DFT results

[Boltzmann equation in r2SCAN+rVV10] Mo3Te3Br (space group R-3, #148) (remark: without scattering by electrons; metallic, and in good metals electrons carry most of the heat; the lattice part leaves out scattering by electrons, so may be too high): ratio of κL in the most conductive direction to that in the least conductive at 300 K (Boltzmann transport, r²SCAN) = 1.10, lattice thermal conductivity along the least conductive direction at 300 K (BTE, r2SCAN) = 4.81 W m⁻¹ K⁻¹, direction-averaged lattice contribution to the thermal conductivity at 300 K from Boltzmann transport theory at the r2SCAN level = 5.12 W m⁻¹ K⁻¹, direction-averaged lattice thermal conductivity κL for 20 nm grains at 300 K from dispersion-corrected r2SCAN = 1.05 W m⁻¹ K⁻¹